First-principles data

WCu2S2Se2 (space group Fmm2, No. 42), pressure: 4 GPa; PBE+D3(BJ); maximum distance from Se to its first-shell neighbors: 2.399 Å; volume strain εV: -9.543 %